Bi₂O₂Te (I4/mmm)
functional: r²SCAN
vibrational free energy at 50 K: 32 meV/atom
vibrational free energy at 100 K: 26 meV/atom
vibrational free energy at 200 K: 2 meV/atom
vibrational free energy at 298 K: -32 meV/atom
vibrational free energy at 600 K: -178 meV/atom
vibrational free energy at 1000 K: -431 meV/atom

Ba2MnTiO6 (R-3m)
functional: r2SCAN+U
vibrational free energy at 50 K: 61 meV/atom
vibrational free energy at 100 K: 59 meV/atom
vibrational free energy at 200 K: 49 meV/atom
vibrational free energy at 298 K: 31 meV/atom
vibrational free energy at 600 K: -61 meV/atom
vibrational free energy at 1000 K: -239 meV/atom

Sc₂Fe₃Si (P6₃/mmc)
functional: r²SCAN
vibrational free energy at 50 K: 42 meV/atom
vibrational free energy at 100 K: 40 meV/atom
vibrational free energy at 200 K: 29 meV/atom
vibrational free energy at 298 K: 7 meV/atom
vibrational free energy at 600 K: -100 meV/atom
vibrational free energy at 1000 K: -301 meV/atom

o-MgB₁₂C₂
functional: r²SCAN
vibrational free energy at 50 K: 133 meV/atom
vibrational free energy at 100 K: 133 meV/atom
vibrational free energy at 200 K: 131 meV/atom
vibrational free energy at 298 K: 127 meV/atom
vibrational free energy at 600 K: 91 meV/atom
vibrational free energy at 1000 K: -1 meV/atom

NbO₂ (I4₁/a)
functional: r²SCAN
vibrational free energy at 50 K: 68 meV/atom
vibrational free energy at 100 K: 67 meV/atom
vibrational free energy at 200 K: 59 meV/atom
vibrational free energy at 298 K: 45 meV/atom
vibrational free energy at 600 K: -36 meV/atom
vibrational free energy at 1000 K: -199 meV/atom

MgRh2RuO6 (R3)
functional: r²SCAN
vibrational free energy at 50 K: 73 meV/atom
vibrational free energy at 100 K: 72 meV/atom
vibrational free energy at 200 K: 65 meV/atom
vibrational free energy at 298 K: 52 meV/atom
vibrational free energy at 600 K: -22 meV/atom
vibrational free energy at 1000 K: -176 meV/atom

FeOF (P4₂/m)
functional: r2SCAN+U
vibrational free energy at 50 K: 62 meV/atom
vibrational free energy at 100 K: 61 meV/atom
vibrational free energy at 200 K: 53 meV/atom
vibrational free energy at 298 K: 37 meV/atom
vibrational free energy at 600 K: -49 meV/atom
vibrational free energy at 1000 K: -219 meV/atom

Mg₂RhIrO₆ (R3)
functional: r²SCAN
vibrational free energy at 50 K: 71 meV/atom
vibrational free energy at 100 K: 70 meV/atom
vibrational free energy at 200 K: 64 meV/atom
vibrational free energy at 298 K: 50 meV/atom
vibrational free energy at 600 K: -26 meV/atom
vibrational free energy at 1000 K: -182 meV/atom